Calculated properties

[DFT (r2SCAN)] MnGa2 [P-1], (1-11)-oriented surface: E_vac − EF = 4.19 eV
[hybrid DFT (HSE06)] hafnon (HfSiO4), nearest-neighbor Al_Si–Al_Si pair: transition level ε(0/2-) measured from the VBM = 1.19 eV, transition level ε(0/2-) measured down from the CBM = 6.05 eV
[DD-RSH-CAM] double perovskite Cs2NaErCl6, Va_Na (remark: further charges may be stable; 4f levels left out): transition level ε(1+/1-) measured from the VBM = 2.30 eV, transition level ε(1+/1-) measured down from the CBM = 6.58 eV
[DFT (r2SCAN)] Sc2OsGa [P4/mmm]: 450 nm reflectance = 50 %, 550 nm reflectance = 55 %, 633 nm reflectance = 57 %, 650 nm reflectance = 57 %
[DFT (r2SCAN)] ilmenite-type LiAsO3 [R-3], at a temperature of 300 K: κL = 21 W/(m K), lattice contribution to thermal conductivity in the isotopically pure limit = 22 W/(m K), lattice thermal conductivity of a polycrystal with 100 nm grains = 13 W/(m K), lattice component of thermal diffusivity = 7.2 mm²/s, ρc_v = 3.00 MJ/(m³ K), heat-capacity-weighted phonon–phonon linewidth in per cent of frequency = 1.5
[r²SCAN+U] KSr2NpO5 [Immm]: O 2p orbital occupancy per atom = 5.0, DOS-weighted average of E − E_VBM over occupied O 2p states = -2.89 eV
[DFT (r2SCAN)] K4P2O6·4H2O [Cc]: mean atoms-in-molecules (AIM) basin volume for K = 20.1 Å³, mean atoms-in-molecules (AIM) basin volume for H = 1.6 Å³, mean atoms-in-molecules (AIM) basin volume for P = 5.6 Å³, mean atoms-in-molecules (AIM) basin volume for O = 18.5 Å³
[DFT (r2SCAN)] VFe2Ir5 [Fmm2]: magnitude of the V spin magnetic moment with spin-orbit coupling = 0.50 μ_B, magnitude of the Fe spin magnetic moment with spin-orbit coupling = 3.05 μ_B
[r²SCAN with HSE06 band edges] film of TaRu on CdZnTe2(001) (remark: this method failed its lab check): Schottky barrier to the conduction band = 0.70 eV, Schottky barrier to the valence band = 0.78 eV
[r²SCAN with spin–orbit coupling] Nb3TeCl7 [P-3m1], holes (remark: The undoped crystal's own electrons and holes change the coefficient by 10 μV/K or more up to 10¹⁸ per cm³ at 600 K and up to 10²⁰ at 900 K, and the second set's often at heavier doping and lower temperature too. Those values, of which some even have their sign reversed, hang on the gap, and on giving electrons and holes the same relaxation time. r2SCAN usually makes a gap too narrow. HSE06 gives these bands a gap of 1.57 eV; The holes are so heavy that they may hop rather than move in bands, which the calculation assumes): thermopower at 300 K for a doping level of 1e+18 cm⁻³ = 679 uV/K, thermopower at 300 K for a doping level of 1e+19 cm⁻³ = 480 uV/K, thermopower at 300 K for a doping level of 1e+20 cm⁻³ = 283 uV/K, thermopower at 300 K for a doping level of 1e+21 cm⁻³ = 92 uV/K
[r²SCAN+U+rVV10] KBaMnBr5 [C2/c]: ΔE_hull = 119 meV/atom, crystallographic density Dx = 3.37 g/cm^3
[r²SCAN+rVV10] InGa3N4(010) [Cm] [wurtzite (11-20)] deposited on BaMoO4(001) [I41/a]: separation work = 1.27 J m-2, shortest film–substrate distance = 1.99 Å, dipole-induced potential shift at the interface = 0.754 eV
[r²SCAN with spin–orbit coupling] C2H12N6O6S2Zn [Fdd2]: valence-band spin-splitting energy = 1 meV, SOC-induced conduction-band spin splitting = 0.00 meV
[r²SCAN with spin–orbit coupling] LaMg2NbN4 [Pmn21], valence-band holes: thermopower at 900 K for a doping level of 1e+18 cm⁻³ = 797 uV/K, thermopower at 900 K for a doping level of 1e+19 cm⁻³ = 599 uV/K, thermopower at 900 K for a doping level of 1e+20 cm⁻³ = 401 uV/K, thermopower at 900 K for a doping level of 1e+21 cm⁻³ = 211 uV/K
[DFT (r2SCAN)] Magnéli phase V5O9: maximum on-site magnetic moment = 1.29 μ_B, magnetization = 0.58 T, energy advantage of parallel spin alignment over the best alternative arrangement = 18 meV per magnetic atom
[MACE-MPA-0 (machine-learned potential)] KAlGe [P-6m2]: E_form = -0.15 eV/atom
[PET-MAD-S 1.6 (machine-learned potential)] AuCu7 [Fm-3m], neutral Au_Cu (next to 12 Cu), 32-atom cell, Cu-rich growth conditions: defect formation energy = -0.36 eV
[DFT (r2SCAN)] rhombohedral PrZnPO, at a temperature of 300 K: median free path ℓ of the phonons that carry heat = 82 nm, median vg of heat-carrying phonons = 2.8 km s⁻¹, median relaxation time of heat-carrying phonons = 26 ps
[DFT (r2SCAN)] Cu2AuSi [Pmm2]: Re εr at 633 nm wavelength = -16, Im(ε) at 633 nm = 15
[DFT (r2SCAN)] MgPdPt2O6 [Cmmm], at a temperature of 600 K: intragranular κ_lat along the a axis (grain size 100 nm) = 7.0 W/(m K), b-axis lattice thermal conductivity of a single 100 nm grain = 5.7 W/(m K), κL ∥ c (within one 100 nm grain) = 11 W/(m K)
[r²SCAN+rVV10] HgAu2SnS4 [I-42m]: cell volume per atom = 23.9 Å³ per atom
[hybrid DFT (HSE06)] Mn3Sn2Se2 [R-3m], ferromagnetically ordered: magnetic moment per atom = 1.41 μB/atom
[DFT (r2SCAN)] CrMo3Ru2 [R-3m], +2.4% biaxial strain in the (11-20) plane, other dimensions held: lowest zone-center optical phonon frequency (negative if imaginary) = 76.21 cm^-1
[r²SCAN+U] Ca2TaMoO6 [C2/m]: ΔE_hull = 0.0 meV/atom, crystallographic density Dx = 6.07 g/cm^3, spin-orbit-corrected formation energy per atom = -3.071 eV/atom
[DFT (r2SCAN)] Mg2Au5Ge [Cmmm]: interband contribution to ε2 at 3 eV = 7.1, interband contribution to ε2 at 5 eV = 4.4
[DFT (r2SCAN)] Ca8Rh2In [C2]: Rh 4d orbital occupancy per atom = 9.1, DOS-weighted average of E − EF over occupied Rh 4d states = -1.80 eV, In 5s orbital occupancy per atom = 1.7, DOS-weighted average of E − EF over occupied In 5s states = -5.38 eV, In 5p orbital occupancy per atom = 3.5, DOS-weighted average of E − EF over occupied In 5p states = -1.27 eV
[DFT (r2SCAN)] CaMgAg [Pnma]: a-axis plasma energy = 4.7 eV, ωp (E ∥ b) = 5.2 eV, ωp (E ∥ c) = 4.3 eV
[r²SCAN+U] Ti8O13 [R-3]: mh* (ab plane) = 34 m₀
[DFT (r2SCAN)] Hf2RhAg3 [P4mm]: elastic shear modulus = 39.0 GPa, modulus of elasticity = 107 GPa, transverse contraction ratio = 0.38, crystallographic density Dx = 12.2 g/cm^3, bulk modulus of elasticity = 145 GPa, universal anisotropy factor AU = 11
[r²SCAN with spin–orbit coupling] Cs2Hg3S4 [Ibam], valence-band holes (remark: The holes are so heavy that they may hop rather than move in bands, which the calculation assumes): thermopower at 300 K for a doping level of 1e+18 cm⁻³ = 726 uV/K, thermopower at 300 K for a doping level of 1e+19 cm⁻³ = 528 uV/K, thermopower at 300 K for a doping level of 1e+20 cm⁻³ = 332 uV/K, thermopower at 300 K for a doping level of 1e+21 cm⁻³ = 151 uV/K
[DFT (r2SCAN)] La3Y [Cmmm]: unscreened plasma frequency = 3.61 eV, RMS Fermi velocity = 3.44 ×10⁵ m/s, product of electrical resistivity ρ and carrier mean free path λ = 14.0 ×10⁻¹⁶ Ω m², minimum unscreened plasma frequency = 3.38 eV, maximum plasma frequency = 3.87 eV, figure of merit ρλ along the optimal transport axis = 12.7 ×10⁻¹⁶ Ω m²
[DD-RSH-CAM] ordered Mg0.25Hg0.75Se [P-43m], La_Hg: transition level ε(1+/0) measured from the VBM = 1.04 eV, transition level ε(1+/0) measured down from the CBM = 0.00 eV